Calculated properties

When N on Se's site in Ba2B4Se13 (P21/c) (site 4e at 0.09 0.12 0.49) is calculated with r²SCAN with HSE06 band edges, the number of unpaired electrons (q = +1) is 0.00, the number of unpaired electrons (q = 0) is 1 and the number of unpaired electrons (q = -1) is 0.00.